r2SCAN+rVV10 run on Zn2HgSe3 in Cc, (33-1) slab, Se termination above HgZn2Se2, from the bulk band edges finished: surface IP = 5.8 eV
r2SCAN+rVV10 run on AlZnSbSe in R3m, (11-20) slab finished: surface IP = 5.2 eV